{"compound": "Ti2Nb2C3", "space_group": "R-3m", "system": "(0001) surface", "method": "the study of adsorption in HSE06 (starting from r2SCAN's structures)", "HSE06 adsorption energy of H [eV]": -1.49}